DFT results

With r2SCAN, we obtain for Pd6Sr2Sb3 in P-62m a ħω_p of 2.80 eV, a √⟨v_F²⟩ of 5.51 ×10⁵ m/s, a ρ·λ of 36.0 ×10⁻¹⁶ Ω m², a lowest Drude plasma frequency of 2.65 eV, a largest principal plasma frequency of 3.08 eV and a resistivity–mean free path product along the best axis of 26.2 ×10⁻¹⁶ Ω m².

With r2SCAN, we obtain for Ir3PtCu2B3 in Amm2 a shortest Ir–B bond length of 2.10 Å, a shortest Pt–B bond length of 2.24 Å and a Cu–Cu nearest-neighbor distance of 2.44 Å.